| Formula | Space group | Theory | Remark | Result |
|---|---|---|---|---|
| H6 Hf1 Mn1 | R-3m | GGA-PBEsol | another spin order may be lower | total magnetic moment per formula unit 0.97 μB |
| K5CaCu5O6 | C2/m | r2SCAN+U | - | total spin moment 0.00 μB/formula unit |
| Mo1 S4 V1 | P-6m2 | r2SCAN+rVV10 | - | magnetic moment per formula unit 0.96 μB |
| Au4 V1 | C2/m | rev-vdW-DF2 | - | net magnetic moment 0.00 μB per formula unit |
| Al1 Ge1 | R-3m | r²SCAN | - | net magnetic moment 0.00 μB/formula unit |
| Ge5 Pt4 | P-4c2 | r²SCAN | - | net magnetic moment 0.00 μB per formula unit |
| As2 Fe1 Mn1 O7 | C2 | PBE+U | - | total magnetic moment 0.00 μB/formula unit |
| Ba2SbI | R-3m | r2SCAN+rVV10 | - | magnetic moment 0.00 μB/formula unit |
| H3 Li1 Pd1 | Pm-3m | r²SCAN | - | magnetic moment 0.00 μB/formula unit |
| KSiAs | P63mc | r2SCAN+rVV10 | - | net moment 0.00 μB per formula unit |
| F5 Fe1 Li2 | C2/c | r²SCAN | - | total magnetic moment 0.00 μB/formula unit |
| Cu1 O8 P2 Sr2 | C2/m | HSE06 | other calculations of this phase find no net moment | magnetic moment 1.00 μB per formula unit |